{"formula": "trigonal SmCrTeO6", "sg": "P-31c", "xc": "HSE06", "cell volume (18 atoms) [Å³]": 228.1}
{"formula": "orthorhombic K2CuSb", "sg": "Cmcm", "xc": "r2SCAN", "unit cell volume (Z = 4) [Å³]": 519.7}
{"formula": "Mn3Fe3Pt2Ni4", "sg": "P2/m", "xc": "SevenNet-l3i5 (machine-learned potential)", "remark": "doubtful: it relaxed to a cell whose proportions differ from the given one's by over 8%", "cell volume V (12 atoms) [Å³]": 146.8}
{"formula": "tetragonal Ag2CdGeTe4", "sg": "I-4", "xc": "PBEsol", "unit cell volume [Å³]": 499.6, "number of formula units Z": 2}